Computed values

Crystal & Space group & Functional & Conventional cell volume (12 atoms) [Å³] \\
\hline
YInAlN3 & I4mm & SevenNet-0+D3(BJ) (machine-learned potential) & 145.8 \\